r2SCAN+rVV10 with HSE06 band edges run on RbPaS3 [Pm-3m], P on S's site finished: triple donor level (2+/3+) above E_v = 0.07 eV, triple donor level (2+/3+) below E_c = 2.05 eV, double donor level (+/2+) above E_v = 0.56 eV, double donor level (+/2+) below E_c = 1.57 eV, donor level (0/+) above E_v = 0.78 eV, donor ionization energy (0/+) = 1.34 eV
r2SCAN with HSE06 band edges run on BaSi2O2N2 [Pbcn], potassium substituting for barium (remark: further charges may be stable) finished: acceptor ionization energy (-/0) = 0.79 eV, acceptor level (-/0) below E_c = 3.65 eV
DD-RSH-CAM run on Ca4Bi2O [I4/mmm], Bi on O's site finished: acceptor ionization energy (-/0) = 1.12 eV, acceptor level (-/0) below E_c = 0.43 eV
r2SCAN with HSE06 band edges run on SnTaO3 [C2], hydrogen interstitial finished: donor level (0/+) above E_v = 0.06 eV, donor ionization energy (0/+) = 0.00 eV